[r²SCAN] MoNb₂W₆Ta₃ (Immm, no. 71): volume = 16.6 Å³/atom
[r²SCAN] Zn₆Au₂Y (P4/mmm, no. 123): absorption of a small sphere in water (400 to 700 nm) = 13 μm²/μm³, absorption of a small sphere in water (700 to 1350 nm) = 3.6 μm²/μm³
[r²SCAN] ZrNbRu2 (P4/mmm), neutral Nb-on-Ru antisite, 32-atom cell: density of states within about 0.4 eV of the Fermi level = 0.732 states/eV per atom
[r2SCAN+rVV10] Fd-3m ScNi2(110) on P42/nmc Zn3P2(100): shortest distance across = 2.20 Å, interface dipole = -0.62 eV
[r²SCAN] PdIr₈ (I4/mmm, no. 139): elastic constant (C11) = 630 GPa, elastic constant (C12) = 179 GPa, elastic constant (C13) = 240 GPa, elastic constant (C33) = 582 GPa, elastic constant (C44) = 233 GPa, elastic constant (C66) = 165 GPa
[r²SCAN] FeMnGe (Pnma, no. 62): formation energy = -0.16 eV/atom
[r2SCAN+rVV10 shifted to the HSE06 gap] SOF₂ (P2₁/c, no. 14): refractive index at long wavelengths = 1.53, electronic permittivity = 2.36, refractive index at 589 nm = 1.55, birefringence at long wavelengths = 0.073, birefringence at 589 nm = 0.076, Abbe number = 57
[r2SCAN shifted to the HSE06 gap] BeCu₂SiSe₄ (I-42m, no. 121): computed onset above band gap = 0.09 eV, onset of direct absorption at 10 per μm = 2.95 eV, direct absorption at 589 nm = 2.7 per μm, efficiency of an ideal solar cell 0.5 μm thick by direct absorption = 24.4 %
[PBEsol] B20 NiSi: density of states within about 0.4 eV of the Fermi level = 0.356 states/eV per atom
[r²SCAN] Sn₂Ag₅Ca (Immm, no. 71): nearest neighbours (Ag–Sn) = 2.72 Å, nearest neighbours (Ca–Sn) = 3.30 Å
[HSE06] SrBaFr₂F₆ (Fm-3m, no. 225), ε_biax = -1% in the (111) plane (remark: without LO-TO splitting): highest zone-center phonon frequency = 422 cm-1
[r2SCAN+rVV10] Tl₃FrCl₈ (P-3m1, no. 164): mean electron effective mass = 0.54 m_e
[r2SCAN+SOC] Ti2FePtSb2 (I-42d), holes (remark: The undoped crystal's own electrons and holes change the coefficient by 10 μV/K or more up to 10¹⁹ per cm³ at 900 K, and the second set's often at heavier doping and lower temperature too. Those values hang on the gap, and on giving electrons and holes the same relaxation time. HSE06 gives these bands a gap of 1.55 eV): highest power factor over relaxation time (300 K) = 23 ×10¹⁰ W/(m K² s), highest power factor over relaxation time (600 K) = 49 ×10¹⁰ W/(m K² s), highest power factor over relaxation time (900 K) = 60 ×10¹⁰ W/(m K² s)
[r²SCAN] Ga₂ZnAgLa (I-4m2, no. 119): interband ε2 (0.5 eV) = 31, interband ε2 (0.75 eV) = 26, interband ε2 (1 eV) = 22, interband ε2 (1.25 eV) = 18, interband ε2 (1.5 eV) = 16, interband ε2 (2 eV) = 17
[HSE06, on the structure from r2SCAN+rVV10] PtSiS (P2₁3, no. 198): electronic permittivity in HSE06 = 13.37
[PBEsol] ZnMg₅S₄Te₂ (P3m1, no. 156): formation energy = -1.05 eV/atom